Within r2SCAN meta-GGA, tetragonal Ti5VAu2 (No. 115) is found to have a volume of the conventional unit cell (Z = 1) of 128.0 Å³.
Within MACE-MPA-0 (machine-learned potential), orthorhombic Sn3CdSeTe3 (No. 47) is found to have a volume of the conventional unit cell of 244.2 Å³, a number of atoms in the cell of 8 and a volume per atom of 30.52 Å³.
Within r²SCAN+rVV10, Cs3P7 (P41) is found to have a volume of the conventional unit cell (Z = 4) of 1354 Å³.
Within PET-OMat-S (machine-learned potential), monoclinic Fe3Sn4 (No. 12) is found to have a volume of the conventional unit cell (Z = 2) of 262.9 Å³.
Within DFT (PBEsol), hexagonal Ba3Mg3CuAu2 (No. 189) is found to have a volume of the conventional unit cell of 252.0 Å³, a number of atoms in the cell of 9 and a volume per atom of 28.00 Å³.
monoclinic Ca3HfZr2N6 (No. 12) was studied in r2SCAN meta-GGA, where its volume of the conventional unit cell equals 316.3 Å³ and its number of atoms in the cell equals 24.
trigonal RhPd (No. 164) was studied in r2SCAN meta-GGA, where its volume of the conventional unit cell equals 57.48 Å³, its number of atoms in the cell equals 4 and its volume per atom equals 14.37 Å³.
Ti3Co3GeSi2 (P-6) was studied in MACE-MPA-0 (machine-learned potential), where its volume of the conventional unit cell equals 119.1 Å³ and its number of atoms in the cell equals 9.
orthorhombic CdPb3S2Te2 (No. 35) was studied in DFT (PBEsol), where its volume of the conventional unit cell (Z = 2) equals 452.7 Å³ and its volume per atom equals 28.29 Å³.
Within r2SCAN meta-GGA, monoclinic CuWSe4 (No. 13) is found to have a volume of the conventional unit cell of 253.3 Å³ and a number of atoms in the cell of 12.
Na3Sc(BO3)2 (P-1) was studied in r2SCAN meta-GGA, where its volume of the conventional unit cell equals 132.4 Å³ and its number of atoms in the cell equals 12.
cubic disilver oxide (No. 224) was studied in DFT (PBEsol), where its volume of the conventional unit cell (6 atoms) equals 104.1 Å³.
Within r²SCAN+D3(BJ), trippkeite copper(II) metaarsenite is found to have a volume of the conventional unit cell of 403.9 Å³ and a number of atoms in the cell of 28.
Within r2SCAN meta-GGA, Sr2LaGaO5 (Fmmm) is found to have a volume of the conventional unit cell (Z = 8) of 1056 Å³.
orthorhombic Co6PdNi5 (No. 71) was studied in r2SCAN meta-GGA, where its volume of the conventional unit cell equals 265.7 Å³ and its number of atoms in the cell equals 24.
Within PET-OMAD-S (machine-learned potential), Y6Zn4GaSn (C2/m) is found to have a volume of the conventional unit cell (24 atoms) of 539.0 Å³.
monoclinic CdHgZn3Te5 (No. 9) was studied in PET-OMAD-S (machine-learned potential), where its volume of the conventional unit cell (40 atoms) equals 1216 Å³.
tetragonal Mg2ZrO4 (No. 122) was studied in DFT (PBEsol), where its volume of the conventional unit cell equals 378.9 Å³ and its number of formula units Z equals 4.
Within OFR2, trigonal Co2Ga3 (No. 164) is found to have a volume of the conventional unit cell of 65.76 Å³ and a number of atoms in the cell of 5.
Ni3Al4 (Cm) was studied in MEAM (force field) (remark: doubtful: it relaxed to a cell whose proportions differ from the given one's by over 8%), where its volume of the conventional unit cell (Z = 2) equals 183.7 Å³.
Within DFT (PBE), orthorhombic Ga3Al3P4As2 (No. 25) is found to have a volume of the conventional unit cell (12 atoms) of 261.0 Å³.
trigonal CdZnO2 (No. 156) was studied in B3LYP, where its volume of the conventional unit cell (4 atoms) equals 57.88 Å³ and its volume per atom equals 14.47 Å³.
Within r2SCAN meta-GGA, monoclinic InGa2NAs2 (No. 8) is found to have a volume of the conventional unit cell (12 atoms) of 238.4 Å³.
Sc4Ga3AlN8 (P-4) was studied in DFT (PBE), where its volume of the conventional unit cell equals 208.5 Å³ and its number of atoms in the cell equals 16.
Within DFT (PBE), Ir9In5B4 (P-62m) is found to have a volume of the conventional unit cell of 286.0 Å³ and a number of atoms in the cell of 18.
Within r2SCAN meta-GGA, trigonal Li3AmAs2 (No. 164) is found to have a volume of the conventional unit cell of 109.2 Å³ and a number of formula units Z of 1.
Within r2SCAN meta-GGA, rhombohedral MnTcO3 (No. 161) is found to have a volume of the conventional unit cell (hexagonal axes, 30 atoms) of 328.8 Å³.
Within rVV10, tetragonal Ti2InAl (No. 123) is found to have a volume of the conventional unit cell of 71.19 Å³, a number of formula units Z of 1 and a volume per atom of 17.80 Å³.
Within r2SCAN meta-GGA, common salt is found to have a volume of the conventional unit cell (Z = 4) of 173.7 Å³.
Within TM, HfNi4Cu (F-43m) is found to have a volume of the conventional unit cell of 289.9 Å³ and a number of formula units Z of 4.
rhombohedral KInO2 (No. 166) was studied in ωB97X, where its volume of the conventional unit cell (hexagonal axes, Z = 3) equals 202.8 Å³.
Within r2SCAN meta-GGA, Ba2Cu2HfS5 (C2/m) is found to have a volume of the conventional unit cell (20 atoms) of 444.5 Å³ and a volume per atom of 22.22 Å³.